Simulation summary

1. Y3Rh9Sn3As2 in P-62m: r2SCAN absorption of a small sphere in water (400 to 700 nm) 15 μm²/μm³, absorption of a small sphere in water (700 to 1350 nm) 4.5 μm²/μm³
2. InGa4Bi in F-43m: r2SCAN absorption of a small sphere in water (400 to 700 nm) 2.9 μm²/μm³, absorption of a small sphere in water (700 to 1350 nm) 0.81 μm²/μm³
3. AlZrMn<sub>2</sub> in Fm-3m, cubic: r2SCAN absorption of a small sphere in water (400 to 700 nm) 20 μm²/μm³, absorption of a small sphere in water (700 to 1350 nm) 5.7 μm²/μm³
4. Li2PdCl5 in Cmcm: r²SCAN+rVV10 absorption of a small sphere in water (400 to 700 nm) 19 μm²/μm³, absorption of a small sphere in water (700 to 1350 nm) 15 μm²/μm³
5. Sn<sub>4</sub>Au<sub>2</sub>Pt in C2/m, monoclinic: r2SCAN absorption of a small sphere in water (400 to 700 nm) 12 μm²/μm³, absorption of a small sphere in water (700 to 1350 nm) 3.4 μm²/μm³
6. Ru<sub>5</sub>Ti<sub>3</sub>P<sub>4</sub> in Pm, monoclinic: r2SCAN absorption of a small sphere in water (400 to 700 nm) 10 μm²/μm³, absorption of a small sphere in water (700 to 1350 nm) 2.9 μm²/μm³
7. AgRh<sub>2</sub>Y<sub>5</sub> in I4/mcm, tetragonal: r2SCAN absorption of a small sphere in water (400 to 700 nm) 20 μm²/μm³, absorption of a small sphere in water (700 to 1350 nm) 5.4 μm²/μm³
8. BaPdSi in P213: r2SCAN absorption of a small sphere in water (400 to 700 nm) 17 μm²/μm³, absorption of a small sphere in water (700 to 1350 nm) 6.6 μm²/μm³
9. Au3ZnGa in P21/m: r2SCAN absorption of a small sphere in water (400 to 700 nm) 13 μm²/μm³, absorption of a small sphere in water (700 to 1350 nm) 2.4 μm²/μm³
10. InZnSc<sub>6</sub> in P4/mmm, tetragonal: r2SCAN absorption of a small sphere in water (400 to 700 nm) 25 μm²/μm³, absorption of a small sphere in water (700 to 1350 nm) 5.1 μm²/μm³
11. Al<sub>2</sub>Pt<sub>5</sub>Si in Pbam, orthorhombic: r2SCAN absorption of a small sphere in water (400 to 700 nm) 16 μm²/μm³, absorption of a small sphere in water (700 to 1350 nm) 4.9 μm²/μm³
12. Ca2LaCu2Ge2 in R-3m: r²SCAN+rVV10 absorption of a small sphere in water (400 to 700 nm) 24 μm²/μm³, absorption of a small sphere in water (700 to 1350 nm) 8.5 μm²/μm³
13. Ga<sub>3</sub>Ir<sub>4</sub>TiY<sub>2</sub> in P-4m2, tetragonal: r2SCAN absorption of a small sphere in water (400 to 700 nm) 13 μm²/μm³, absorption of a small sphere in water (700 to 1350 nm) 5.5 μm²/μm³
14. Li(O2)4 in R-3m: r²SCAN+rVV10 absorption of a small sphere in water (400 to 700 nm) 8.7 μm²/μm³, absorption of a small sphere in water (700 to 1350 nm) 18 μm²/μm³
15. Ti2RhPt5 in Pbam: r2SCAN absorption of a small sphere in water (400 to 700 nm) 5.9 μm²/μm³, absorption of a small sphere in water (700 to 1350 nm) 2.6 μm²/μm³
16. In<sub>2</sub>CuMg in P4mm, tetragonal: r2SCAN absorption of a small sphere in water (400 to 700 nm) 6.1 μm²/μm³, absorption of a small sphere in water (700 to 1350 nm) 1.3 μm²/μm³
17. Al<sub>9</sub>Pt<sub>2</sub>La in I4<sub>1</sub>/amd, tetragonal: r2SCAN absorption of a small sphere in water (400 to 700 nm) 11 μm²/μm³, absorption of a small sphere in water (700 to 1350 nm) 3.2 μm²/μm³
18. TaPd5Pt6 in Immm: r2SCAN absorption of a small sphere in water (400 to 700 nm) 12 μm²/μm³, absorption of a small sphere in water (700 to 1350 nm) 3.1 μm²/μm³
19. Ti2NbV in F-43m: r2SCAN absorption of a small sphere in water (400 to 700 nm) 12 μm²/μm³, absorption of a small sphere in water (700 to 1350 nm) 5.4 μm²/μm³
20. IrYCa in F-43m, cubic: r2SCAN absorption of a small sphere in water (400 to 700 nm) 22 μm²/μm³, absorption of a small sphere in water (700 to 1350 nm) 4.5 μm²/μm³
21. Y3RuZn2 in Cmmm: r2SCAN absorption of a small sphere in water (400 to 700 nm) 18 μm²/μm³, absorption of a small sphere in water (700 to 1350 nm) 7.9 μm²/μm³
22. WTi in Pmmn, orthorhombic: r2SCAN absorption of a small sphere in water (400 to 700 nm) 13 μm²/μm³, absorption of a small sphere in water (700 to 1350 nm) 5.0 μm²/μm³
23. Al<sub>4</sub>AuPd<sub>2</sub>Ni in R-3m, rhombohedral: r2SCAN absorption of a small sphere in water (400 to 700 nm) 19 μm²/μm³, absorption of a small sphere in water (700 to 1350 nm) 7.6 μm²/μm³
24. InTe<sub>2</sub>Se in P2<sub>1</sub>/m, monoclinic: r²SCAN+rVV10 absorption of a small sphere in water (400 to 700 nm) 29 μm²/μm³, absorption of a small sphere in water (700 to 1350 nm) 2.6 μm²/μm³